Computed values

Task: estimate the r2SCAN result for NiPt (space group P2/m).
Answer: ρλ along the worst axis 35.8 ×10⁻¹⁶ Ω m²

Task: estimate the r2SCAN result for Ti6Ir5Zn (space group C2/m).
Answer: ρλ along the worst axis 38.8 ×10⁻¹⁶ Ω m²

Q: What does r2SCAN give for W3Rh5 (space group Cmmm)?
A: The ρλ along the worst axis is 11.1 ×10⁻¹⁶ Ω m².

Q: What does r2SCAN give for Zr3Ni6Si5 (space group Pmmn)?
A: The ρλ along the worst axis is 56.3 ×10⁻¹⁶ Ω m².

Task: estimate the r²SCAN+rVV10 result for LaYRu (space group I4mm).
Answer: ρλ along the worst axis 40.3 ×10⁻¹⁶ Ω m²

Q: What does r2SCAN give for Ba6NiAgAu2 (space group R3)?
A: The ρλ along the worst axis is 51.1 ×10⁻¹⁶ Ω m².

Q: What does r2SCAN give for La4PdCu3 (space group Pmm2)?
A: The ρλ along the worst axis is 27.8 ×10⁻¹⁶ Ω m² and the transport spin polarization P_t is -13 %.

Task: estimate the r2SCAN result for Zr2WPt (space group P4/mmm).
Answer: ρλ along the worst axis 19.6 ×10⁻¹⁶ Ω m²

Task: estimate the r2SCAN result for HfTi2Ni2Pd2As4 (space group Pm).
Answer: ρλ along the worst axis 186 ×10⁻¹⁶ Ω m²

Q: What does r2SCAN give for Sr6Zn5Al (space group Cmmm)?
A: The ρλ along the worst axis is 20.9 ×10⁻¹⁶ Ω m².

Task: estimate the r²SCAN+rVV10 result for Ba2ZnBi6 (space group C2/m).
Answer: ρλ along the worst axis 30.8 ×10⁻¹⁶ Ω m²

Task: estimate the r²SCAN+U result for MnCr2MoO8 (space group Cmmm).
Answer: ρλ along the worst axis 59.9 ×10⁻¹⁶ Ω m² and transport spin polarization P_t 100 %

Q: What does r²SCAN+rVV10 give for La6Sb2PTe3 (space group C2/m)?
A: The ρλ along the worst axis is 43.1 ×10⁻¹⁶ Ω m².

Task: estimate the r2SCAN result for La12In3Sn (space group P4/mmm).
Answer: ρλ along the worst axis 19.9 ×10⁻¹⁶ Ω m² and transport spin polarization P_t -7 %

Task: estimate the r2SCAN result for ordered BaPd2Sn0.5Ge1.5 (space group P-4m2).
Answer: ρλ along the worst axis 43.5 ×10⁻¹⁶ Ω m²

Task: estimate the r2SCAN result for La3Ni2Cu2Ge2Si2 (space group Immm).
Answer: ρλ along the worst axis 24.5 ×10⁻¹⁶ Ω m²

Task: estimate the r2SCAN result for Na9Sn4 (space group P6_3/mmc).
Answer: ρλ along the worst axis 117 ×10⁻¹⁶ Ω m²

Q: What does r²SCAN+rVV10 give for Ba2Cd3Bi4 (space group Cmce)?
A: The ρλ along the worst axis is 121 ×10⁻¹⁶ Ω m².

Task: estimate the r2SCAN result for Ca4Pd4Ge3 (space group C2/c).
Answer: ρλ along the worst axis 37.9 ×10⁻¹⁶ Ω m²

Task: estimate the r2SCAN result for Sc2Zn5In (space group Cmcm).
Answer: ρλ along the worst axis 26.8 ×10⁻¹⁶ Ω m²

Task: estimate the r2SCAN result for Ni3Al2B2 (space group Cmmm).
Answer: ρλ along the worst axis 15.8 ×10⁻¹⁶ Ω m²

Task: estimate the r2SCAN result for V4Mn5Si (space group P4/mmm).
Answer: ρλ along the worst axis 36.3 ×10⁻¹⁶ Ω m² and transport spin polarization P_t 75 %

Task: estimate the r2SCAN result for La6NiAu2 (space group P21/c).
Answer: ρλ along the worst axis 38.6 ×10⁻¹⁶ Ω m² and transport spin polarization P_t -2 %

Task: estimate the r2SCAN result for YNiRh2Ga4 (space group R-3m).
Answer: ρλ along the worst axis 27.8 ×10⁻¹⁶ Ω m²

Q: What does r2SCAN give for Sc4Co2RuSn (space group R-3m)?
A: The ρλ along the worst axis is 344 ×10⁻¹⁶ Ω m².

Task: estimate the r2SCAN result for La2RuPd3Ge4 (space group P-4m2).
Answer: ρλ along the worst axis 99.9 ×10⁻¹⁶ Ω m²

Task: estimate the r2SCAN result for ZrS (space group P6_3/mmc).
Answer: ρλ along the worst axis 21.2 ×10⁻¹⁶ Ω m²

Task: estimate the r2SCAN result for Ru3Sn2S2 (space group R-3m).
Answer: ρλ along the worst axis 115 ×10⁻¹⁶ Ω m²

Q: What does r2SCAN give for Ta2MoZn (space group P4/mmm)?
A: The ρλ along the worst axis is 21.0 ×10⁻¹⁶ Ω m².

Q: What does r2SCAN give for La4Pt3Au (space group Pmm2)?
A: The ρλ along the worst axis is 20.9 ×10⁻¹⁶ Ω m².

Task: estimate the r2SCAN result for MgNiAl9 (space group P6_3/mmc).
Answer: ρλ along the worst axis 15.6 ×10⁻¹⁶ Ω m²

Task: estimate the r2SCAN result for HfZr2CoCu2Al3 (space group Amm2).
Answer: ρλ along the worst axis 22.8 ×10⁻¹⁶ Ω m²